Within r2SCAN, Sm3Zn11 in Immm is found to have a unit cell volume (Z = 2) of 502.9 Å³ and a volume per atom of 17.96 Å³.
Within r2SCAN, cubic Ru3Rh in Pm-3m, no. 221 is found to have a unit cell volume of 54.49 Å³ and a number of atoms in the cell of 4.
Within MACE-MPA-0 (machine-learned potential), HfZrTi2O8 in Imm2 is found to have a unit cell volume (24 atoms) of 284.0 Å³ and a volume per atom of 11.83 Å³.
Within r²SCAN+U, monoclinic RbCo2O3 in Cc, no. 9 is found to have a unit cell volume (24 atoms) of 345.8 Å³.
Within PBEsol, rhombohedral MnCo2Zn4 in R-3m, no. 166 (remark: doubtful: the cells may differ in a second way, such as a distortion that only some of them made, so their differences needn't come from the stated change) is found to have a unit cell volume (hexagonal axes) of 255.0 Å³ and a number of atoms in the cell of 21.
Within SevenNet-0 (machine-learned potential), Au2GeS3 in Cc (remark: doubtful: it relaxed to a cell whose proportions differ from the given one's by over 8%) is found to have a unit cell volume of 602.4 Å³ and a number of atoms in the cell of 24.
SrSeS in Cmcm was studied in r²SCAN+D3(BJ), where its unit cell volume (Z = 4) equals 325.4 Å³.
WC-type niobium(III) nitride was studied in OFR2, where its unit cell volume (Z = 1) equals 21.52 Å³.